First-principles data

At the PET-OMat-S+D3(BJ) (machine-learned potential) level, Ga$_{2}$AlAs$_{3}$ (I-4m2, tetragonal) shows a unit cell volume (Z = 2) of 274.7 Å³.
According to r2SCAN+SOC, stannite Cu$_{2}$ZnSnSe$_{4}$ has a unit cell volume (16 atoms) of 369.6 Å³.
At the DFT (PBEsol) level, Ga5P4Sb (Cm) shows a unit cell volume of 431.3 Å³, a number of formula units Z of 2 and a volume per atom of 21.56 Å³.
At the r2SCAN+rVV10 level, MnVSe$_{3}$F (C2/m, monoclinic) shows a unit cell volume (Z = 24) of 2722 Å³.
According to hybrid DFT (HSE06), RhGeO$_{4}$ (Cmmm, orthorhombic) has a unit cell volume (12 atoms) of 117.5 Å³ and a volume per atom of 9.795 Å³.
At the DFT (r2SCAN) level, Mn$_{3}$Zn$_{5}$ (Cmmm, orthorhombic) shows a unit cell volume (16 atoms) of 225.3 Å³.
According to DFT (r2SCAN), KMnH$_{3}$ (Pm-3m, cubic) has a unit cell volume (Z = 1) of 61.25 Å³.
According to SCAN, RuB (P-6m2, hexagonal) has a unit cell volume of 19.92 Å³ and a number of atoms in the cell of 2.
At the SevenNet-0 (machine-learned potential) level, ordered Hf$_{0.5}$Zr$_{0.5}$O$_{2}$ (I4$_{1}$/a, tetragonal) shows a unit cell volume (24 atoms) of 276.6 Å³ and a volume per atom of 11.52 Å³.
According to DFT (PBEsol), TaGe (P6$_{3}$/mmc, hexagonal) has a unit cell volume (4 atoms) of 85.90 Å³.
According to DFT (PBE), Sn3CGe2 (I-4m2) has a unit cell volume (Z = 2) of 300.6 Å³.
According to HSEsol, Cs$_{2}$MgBr$_{2}$Cl$_{2}$ (Pnma, orthorhombic) has a unit cell volume (28 atoms) of 1022 Å³ and a volume per atom of 36.50 Å³.
At the DFT (r2SCAN) level, Bi$_{2}$SeS$_{2}$ (R-3m, rhombohedral) shows a unit cell volume (hexagonal axes) of 425.4 Å³ and a number of atoms in the cell of 15.
At the DFT (r2SCAN) level, La$_{2}$ZnGa$_{3}$Al$_{4}$ (P-4m2, tetragonal) shows a unit cell volume of 203.0 Å³, a number of atoms in the cell of 10 and a volume per atom of 20.30 Å³.
At the r2SCAN+SOC level, Ag$_{7}$Sn (Fm-3m, cubic) shows a unit cell volume of 574.6 Å³ and a number of atoms in the cell of 32.
At the OFR2 level, PtBaRb2O4 (#119) shows a unit cell volume (Z = 2) of 291.3 Å³.